Calculated properties

crystal & symmetry & theory & result \\
\hline
MgPbPAs & I212121, No. 24 & PET-MAD-S 1.6 (machine-learned potential) & bulk modulus 51 GPa \\
Ba-Cu-Zn compound BaCu2Zn & Pmmn, No. 59 & DFT-r2SCAN & width of hyperbolic range 0.00 eV; mean interband ε2 from 800 to 2500 nm 30 \\
RbTl3U2Te6 (rubidium thallium uranium telluride) & C2/m, No. 12 & r2SCAN+rVV10 & net moment 0.00 μB/atom \\
Ir-Ni compound Ir4Ni & R-3m, No. 166 & AM05 & density of states within about 0.2 eV of the Fermi level 1.208 states/eV per atom \\